Calculations on tetragonal Mg₂TiRh₄Sn [P4/mmm] with r²SCAN yield a plasma energy of 3.79 eV, an rms electron group velocity at E_F of 5.72 ×10⁵ m/s, a bulk resistivity × electron mean free path of 21.5 ×10⁻¹⁶ Ω m², a minimum unscreened plasma frequency of 3.40 eV, a max. plasma freq. of 4.46 eV and a ρ_0λ along the best axis of 15.9 ×10⁻¹⁶ Ω m². Calculations on hexagonal Cr₄ZnGeC₂ [P6̄m2] with r²SCAN yield a plasma energy of 2.89 eV, an rms electron group velocity at E_F of 2.93 ×10⁵ m/s, a bulk resistivity × electron mean free path of 21.4 ×10⁻¹⁶ Ω m², a minimum unscreened plasma frequency of 1.25 eV, a max. plasma freq. of 3.43 eV and a ρ_0λ along the best axis of 15.7 ×10⁻¹⁶ Ω m².